Computed values

According to HSE12s, TaSi [I41md] has a conventional cell volume of 134.5 Å³ and a number of formula units Z of 4. At the PET-OMAD-S (machine-learned potential) level, K3InCl6 [R-3] shows a unit cell volume (hexagonal axes) of 913.4 Å³ and a number of atoms in the cell of 30. According to PBEsol, Mg5GaSn [P4/mmm] has a volume of the unit cell (7 atoms) of 153.4 Å³. According to r²SCAN, TiAl3Co2Cu4 [Amm2] has a unit cell volume (Z = 2) of 244.7 Å³. According to r²SCAN+U+rVV10, Ti2SnO6 [P42/mnm] has a unit cell volume of 196.6 Å³ and a number of formula units Z of 2. At the r²SCAN+rVV10 level, Ge3TiO8 [Pmmm] shows a unit-cell volume (Z = 1) of 114.5 Å³ and a volume per atom of 9.545 Å³. According to r²SCAN, HfO2 [I41/amd] has a cell volume V (12 atoms) of 357.2 Å³. At the r²SCAN level, RbCu3Se2 [P-3m1] shows a conventional cell volume (6 atoms) of 163.0 Å³. At the PBEsol level, BaCu2O3 [Cmmm] shows a unit-cell volume of 175.6 Å³, a number of atoms in the cell of 12 and a volume per atom of 14.63 Å³. At the PBE level, YZnSi [P-62m] shows a volume of the conventional unit cell of 172.9 Å³ and a number of atoms in the cell of 9. According to PBEsol, delta-WC has a volume of the conventional unit cell (Z = 1) of 20.63 Å³. At the r²SCAN level, LiBiSiS4 [P4/nnc] shows a conventional cell volume (Z = 4) of 650.4 Å³. At the r²SCAN+D3(BJ) level, PoSe2 [P-1] shows a unit cell volume of 87.92 Å³, a number of formula units Z of 1 and a volume per atom of 29.31 Å³. At the SCAN level, Sc2Al2S2F7 [I4/mmm] shows a unit-cell volume (26 atoms) of 363.2 Å³ and a volume per atom of 13.97 Å³. At the LAK level, GePbC2 [P-4m2] shows a unit cell volume of 62.58 Å³, a number of atoms in the cell of 4 and a volume per atom of 15.64 Å³. According to r²SCAN, ThSe [Fm-3m] has a unit cell volume (Z = 4) of 209.9 Å³. According to r²SCAN, La2Pd4PtAu3Ag2 [Pm] has a conventional cell volume (12 atoms) of 230.1 Å³. According to SevenNet-0 (machine-learned potential), GeSiO4 [P63] has a unit cell volume of 204.5 Å³, a number of formula units Z of 2 and a volume per atom of 17.04 Å³. At the r²SCAN+rVV10 level, NiCuIn3 [P3m1] shows a cell volume V (5 atoms) of 89.85 Å³ and a volume per atom of 17.97 Å³. According to PBEsol, In4Sb3P [P-43m] has a unit cell volume of 257.4 Å³, a number of formula units Z of 1 and a volume per atom of 32.17 Å³. At the r²SCAN level, CaNbN2 [R-3m] shows a cell volume V (hexagonal axes, 12 atoms) of 145.2 Å³. At the r²SCAN level, PbHg2SeTe2 [Imm2] shows a unit cell volume of 445.7 Å³ and a number of atoms in the cell of 12. At the r²SCAN level, CsK3AuSb [Cmcm] shows a unit cell volume of 921.8 Å³ and a number of atoms in the cell of 24. According to r²SCAN, CaZn2Ge2 [I4/mmm] has a unit cell volume of 191.8 Å³, a number of formula units Z of 2 and a volume per atom of 19.18 Å³.